DFT results

With GGA-PBEsol, we obtain for Ga<sub>2</sub>SbAs (Ima2) a cell volume of 865.3 Å³, a number of atoms in the cell of 32 and a volume per atom of 27.04 Å³.
With r2SCAN+rVV10, we obtain for Cd<sub>2</sub>Ga<sub>3</sub>P<sub>3</sub>Se<sub>2</sub> (P-42m) a unit cell volume of 1845 Å³ and a number of atoms in the cell of 80.
With optB88-vdW, we obtain for MoReS4 (C2/m) a cell volume V (Z = 4) of 438.3 Å³.
Calculations on LaNiRuGe2 (I-4m2) with GGA-PBEsol yield a unit cell volume of 176.0 Å³, a number of formula units Z of 2 and a volume per atom of 17.60 Å³.